Compound & Case & Theory & Cubic anharmonic force as a percentage of the harmonic force at classical thermal displacements & Four-phonon scattering as a percentage of all scattering of heat-carrying phonons & Coherences' conductivity κC as a percentage of total lattice thermal conductivity \\
\hline
C49 TiSi₂ & at 600 K & r2SCAN & 20 & 17 & 2 \\